{"compound": "ScRu3Al2", "space_group": "Cmmm", "system": "(010) surface", "method": "DFT-r2SCAN", "remark": "on (010), next to Ru and Sc", "barrier to splitting adsorbed N2 in r2SCAN [eV]": 1.25, "transition-state energy for splitting N2 in r2SCAN [eV]": -0.28}